DFT results

Crystal & Symmetry & Functional & P$_s$ [μC/cm²] \\
\hline
Li$_3$FeF$_6$ & R3, #146 & r2SCAN+U, at 0 K, by one route & 35.7 \\